DFT results

When In3Ga2AlN6 in P3m1 is calculated with r2SCAN+SOC (remark: doubtful: it includes the strain energy of another functional's geometry), the E_f is -0.44 eV atom⁻¹.
We ran DFT (r2SCAN) on InSc₂Zr in P4/mmm, no. 123 and found that its E_f is -0.32 eV atom⁻¹.
When Sr2ScPd3Sb4 in P-4m2 is calculated with DFT (r2SCAN), the E_f is -0.92 eV atom⁻¹.
When DyIr₂Si₂ in I4/mmm, no. 139 is calculated with DFT (r2SCAN), the E_f is -1.18 eV atom⁻¹.